Calculations on a neutral Mg vacancy in Mg2Ti3O8 (P63mc) (site 2b at 1/3 2/3 0, Mg-rich) with r2SCAN yield a formation energy before relaxation of 10.05 eV and a net moment change of 2 μB.